Crystal, Space group, Functional, Calculated bandgap energy [eV]
LiCa₂C₃H, #127, hybrid DFT (HSE06), 1.99